Computed values

RhPdAl4 (space group C2/m) by DFT-r2SCAN → interband part of Im ε(ω) at a photon energy of 3 eV 18, interband part of Im ε(ω) at a photon energy of 5 eV 12
PtPdTi2 (space group Cmmm, no. 65) by DFT-r2SCAN → interband part of Im ε(ω) at a photon energy of 3 eV 13, interband part of Im ε(ω) at a photon energy of 5 eV 12